HSE12 gives TiPdPtTe3Se3 in R3 (remark: doubtful: it includes the strain energy of another functional's geometry) an energy of mixing from Ti2PdTe3Se3 and PdPt2Te3Se3 in the R3 structure of 35.99 meV/atom.